Simulation summary

With r2SCAN meta-GGA, we obtain for Ag<sub>2</sub>ZnGa<sub>5</sub> (space group C2/m, No. 12) an imaginary dielectric function ε<sub>2</sub> (interband only) at 3 eV of 9.5 and an imaginary dielectric function ε<sub>2</sub> (interband only) at 5 eV of 2.7.
Calculations on Sn2Ge2O7 (space group P-1) with HSE06 hybrid DFT yield a calculated direct band gap of 3.10 eV, a calculated band gap with SOC of 3.08 eV and a calculated minimum direct band gap with spin-orbit coupling of 3.10 eV.
Calculations on BeSnBi2 (space group I-42d) with r²SCAN+rVV10 yield an E<sub>form</sub> of 0.2 eV atom⁻¹.
Calculations on hole carriers in Ba<sub>4</sub>Zr<sub>3</sub>S<sub>10</sub> (space group I4/mmm, No. 139) with r²SCAN + SOC (remark: The undoped crystal's own electrons and holes change the coefficient by 10 μV/K or more up to 10¹⁸ per cm³ at 600 K and up to 10¹⁹ at 900 K, and the second set's often at heavier doping and lower temperature too. Those values, of which some even have their sign reversed, hang on the gap, and on giving electrons and holes the same relaxation time. r2SCAN usually makes a gap too narrow. HSE06 gives these bands a gap of 1.18 eV) yield a Seebeck coefficient at 300 K and a carrier concentration of 1e+18 cm⁻³ of 648 uV/K, a Seebeck coefficient at 300 K and a carrier concentration of 1e+19 cm⁻³ of 451 uV/K, a Seebeck coefficient at 300 K and a carrier concentration of 1e+20 cm⁻³ of 268 uV/K and a Seebeck coefficient at 300 K and a carrier concentration of 1e+21 cm⁻³ of 104 uV/K.
With r2SCAN meta-GGA, we obtain for Pt<sub>2</sub>NiGa (space group I4/mmm, No. 139) (remark: metallic, and in good metals electrons carry most of the heat) a bulk/shear modulus ratio of 2.85, a speed of longitudinal sound waves of 4.52 km s⁻¹, a transverse wave speed c<sub>T</sub> of 2.21 km s⁻¹, a mean sound velocity v<sub>m</sub> of 2.49 km s⁻¹, a Debye temperature of 308 K and a minimum lattice thermal conductivity of 0.87 W/m-K.
Calculations on hole carriers in Ag<sub>2</sub>B<sub>2</sub>SeS<sub>3</sub> (space group C2, No. 5) with HSE06 + SOC yield a Seebeck coefficient at 300 K and a carrier concentration of 1e+18 cm⁻³ of 493 uV/K, a Seebeck coefficient at 300 K and a carrier concentration of 1e+19 cm⁻³ of 301 uV/K, a Seebeck coefficient at 300 K and a carrier concentration of 1e+20 cm⁻³ of 156 uV/K and a Seebeck coefficient at 300 K and a carrier concentration of 1e+21 cm⁻³ of 94 uV/K.
With r2SCAN meta-GGA, we obtain for BaSrAuGe2Si (space group Fmmm) an imaginary dielectric function ε<sub>2</sub> (interband only) at 3 eV of 11 and an imaginary dielectric function ε<sub>2</sub> (interband only) at 5 eV of 6.7.
Calculations on Y<sub>6</sub>N<sub>5</sub> (space group C2/m, No. 12) with r2SCAN meta-GGA (remark: without LO-TO splitting) yield a highest phonon wavenumber at q = 0 (without LO–TO splitting) of 512 1/cm.
Calculations on La10Si8O3 (space group P6/mmm) with r2SCAN meta-GGA yield a reflectance (λ = 450 nm) of 43 %, a reflectance (λ = 550 nm) of 44 %, a reflectance (λ = 633 nm) of 48 % and a reflectance (λ = 650 nm) of 48 %.
Calculations on lithium tetrabromozincate (Li<sub>2</sub>ZnBr<sub>4</sub>) (space group P-42m, No. 111) with HSE06 hybrid DFT yield a calculated E<sub>g</sub>^dir of 4.995 eV.
Calculations on RuCo<sub>2</sub>Ni (space group Cm, No. 8) (under 16 GPa pressure) with DFT (PBEsol) yield an electronic DOS in a window of about ±0.2 eV centered on the Fermi energy of 1.435 states/eV per atom, an average Fermi velocity of 2.471 10⁵ m/s, a spin polarization near the Fermi level of -9.58 % and a largest atomic spin magnetic moment of 0.937 Bohr magnetons.
With HSE06 hybrid DFT, we obtain for the (001) surface of MgSn2F6 (space group P21/c) (ending in Sn over F, from the bulk band edges) a surface ionization potential (IP) of 7.1 eV.
With DFT (PBEsol), we obtain for HfZr3Pb8 (space group Cm) an electronic DOS in a window of about ±0.4 eV centered on the Fermi energy of 0.446 states/eV per atom, a frequency of the highest optical mode at Γ in the computed cell of 158.8 1/cm and an energy of mixing ΔE<sub>mix</sub> (reference states: ZrPb<sub>2</sub> and HfPb<sub>2</sub>, both in space group Cmcm) of 0.140 meV/atom.
With r2SCAN meta-GGA, we obtain for Gd2Ni2Pb (space group Cmmm) an E<sub>form</sub> of -0.5 eV atom⁻¹.
Calculations on the (100) facet of vanadium digermanide (VGe<sub>2</sub>) (space group I4/mmm, No. 139) (9.7 Å thick layer) with WC (remark: doubtful: it includes the strain energy of another functional's geometry) yield a γ<sub>surf</sub> of 2.0 J/m².
Calculations on K<sub>2</sub>NaGdF<sub>6</sub> (space group Fm-3m, No. 225) with r2SCAN meta-GGA yield an electron effective mass m* of 3.30 m_0.
Calculations on a vacancy on the Be sublattice in diberyllium carbide (Be<sub>2</sub>C) (space group Fm-3m, No. 225) (growth conditions most conducive to defect formation) with r²SCAN with HSE06 band edges yield a defect formation energy at mid-gap of 0.80 eV.
With r2SCAN meta-GGA, we obtain for HgSnCl<sub>6</sub> (space group R-3, No. 148) a volume per atom of 26 Å³/atom.
Calculations on BaIn<sub>2</sub>Sn<sub>2</sub> (space group I4/mmm, No. 139) with r2SCAN meta-GGA yield a tin 5s occupation number per atom of 1.5, an occupied Sn 5s band center relative to the Fermi level of -7.13 eV, a tin 5p occupation number per atom of 2.8 and an occupied Sn 5p band center relative to the Fermi level of -2.79 eV.
With HSE06 + SOC, we obtain for electrons in the conduction band of TiP<sub>2</sub>S<sub>6</sub> (space group Fdd2, No. 43) a peak τ-scaled power factor σS²/τ at 300 K of 9.3 ×10¹⁰ W/(m K² s), a peak τ-scaled power factor σS²/τ at 600 K of 9.8 ×10¹⁰ W/(m K² s) and a peak τ-scaled power factor σS²/τ at 900 K of 9.0 ×10¹⁰ W/(m K² s).
With MS0, we obtain for LuFCl2 (space group C2/c) (at 16 GPa) a volume per atom of 17 Å³/atom.
With r²SCAN + SOC, we obtain for electrons in the conduction band of SrB<sub>2</sub>S<sub>4</sub> (space group R-3, No. 148) a peak τ-scaled power factor σS²/τ at 300 K of 17 ×10¹⁰ W/(m K² s), a peak τ-scaled power factor σS²/τ at 600 K of 25 ×10¹⁰ W/(m K² s) and a peak τ-scaled power factor σS²/τ at 900 K of 26 ×10¹⁰ W/(m K² s).
With r2SCAN meta-GGA, we obtain for Cs<sub>2</sub>LaF<sub>6</sub> (space group P-62m, No. 189) an E<sub>form</sub> of -3.3 eV atom⁻¹.
With r2SCAN meta-GGA, we obtain for orthorhombic ruthenium diboride an unscreened intraband plasma energy of 3.67 eV, a minimum unscreened plasma energy over polarizations of 3.27 eV, a solar absorptivity of the opaque material of 52 %, a light transmittance τ<sub>v</sub> of a 10 nm layer of 26 %, a hyperbolic bandwidth of 0.00 eV and a mean imaginary dielectric constant ε₂ due to interband transitions at wavelengths of 800 to 2500 nm of 17.
With DD-PBE0, we obtain for Li<sub>5</sub>PO (space group P4/mmm, No. 123) a calculated E<sub>gap</sub> of 1.7 eV.
With WC, we obtain for Lu<sub>2</sub>ScS<sub>4</sub> (space group Cm, No. 8) (remark: doubtful: it includes the strain energy of another functional's geometry) an E<sub>form</sub> of -2.2 eV atom⁻¹.
With r²SCAN+U, we obtain for Cs<sub>2</sub>NaMo<sub>3</sub>F<sub>12</sub> (space group R-3m, No. 166) an E<sub>form</sub> of -2.9 eV atom⁻¹.
Calculations on the (112) surface of Mg2In3Sn3 (space group Pmmm) (ending in Mg2In3Sn3 over Mg2In3Sn3) with r2SCAN meta-GGA yield a shift of the outer Mg atoms toward the vacuum, relative to the slab midplane of -0.19 Å and a shift of the outer Sn atoms toward the vacuum, relative to the slab midplane of -0.06 Å.
Calculations on Rh<sub>2</sub>In<sub>2</sub>Ga (space group Immm, No. 71) with r2SCAN meta-GGA yield a bulk resistivity times mean free path along the axis where the product is largest of 18.3 ×10⁻¹⁶ Ω m².
Calculations on CaPt<sub>3</sub>As (space group I4mm, No. 107) with r2SCAN meta-GGA yield a mean Ca Bader volume of 12.8 Å³, a mean Pt Bader volume of 21.0 Å³ and a mean As Bader volume of 16.1 Å³.
Calculations on MgIn<sub>2</sub> (space group Cmmm, No. 65) with r2SCAN meta-GGA yield an electronic DOS in a window of about ±0.4 eV centered on the Fermi energy of 0.383 states/eV per atom, a direction-averaged Drude plasma frequency of 9.385 eV and a (ρλ)_avg over directions of 8.328 10⁻¹⁶ Ω m².
Calculations on Rb2HgSiTe4 (space group I-42m) with r²SCAN+rVV10 yield a Si–Te nearest-neighbor distance of 2.55 Å, a Hg–Te nearest-neighbor distance of 2.87 Å and a Rb–Te nearest-neighbor distance of 3.63 Å.